Crystal  Symmetry  System  Functional  Remark  Result
amorphous Sb50Se50  -  -  r²SCAN+rVV10  a learned potential made the glass  average Born effective charge of Sb 2.30 e; average Born effective charge of Se -2.30 e
TiMo7  P4/mmm  -2% biaxial strain in the (001) plane  DFT (PBEsol)  -  lowest ω_opt(Γ) (< 0 if imaginary) 159.6 1/cm